Computed values

| Compound | Symmetry | Case | Method | Perpendicular strain ε_⊥ along the (11-20) normal [%] |
|---|---|---|---|---|
| Y2CS | R3m | -0.75% biaxial strain in the (11-20) plane | r2SCAN meta-GGA | 0.428 |
| W2Ir3Co3 | P-6m2 | +1.5% biaxial strain in the (11-20) plane | DFT (PBEsol) | -0.955 |